Computed values

Q: What does r2SCAN + spin-orbit coupling give for Ca5Ga2Sb6 (Pbam) (remark: The undoped crystal's own electrons and holes change the coefficient by 10 μV/K or more up to 10¹⁹ per cm³ at 300 K, up to 10²⁰ at 600 K and up to 10²⁰ at 900 K, and the second set's often at heavier doping and lower temperature too. Those values, of which some even have their sign reversed, hang on the gap, and on giving electrons and holes the same relaxation time. r2SCAN usually makes a gap too narrow. HSE06 gives these bands a gap of 0.30 eV)?
A: The intrinsic Seebeck coefficient along the c axis at 300 K is 7 μV/K, the intrinsic Seebeck coefficient along the c axis at 600 K is 12 μV/K and the intrinsic Seebeck coefficient along the c axis at 900 K is 19 μV/K.

Q: What does r²SCAN give for Ca4H5Si3B5O20 (P1, #1)?
A: The electron band mass is 0.55 m₀.

Task: estimate the r2SCAN with HSE06 band edges result for LaY3O6 (C2, #5) (remark: only lower bounds).
Answer: p-type pinning level above the valence band edge 0.64 eV and EC − EF at the n-type dopability limit 0.04 eV

Task: estimate the r2SCAN+U result for Ti2RuO5 (P2_1/c, #14).
Answer: volume 10.6 Å³/atom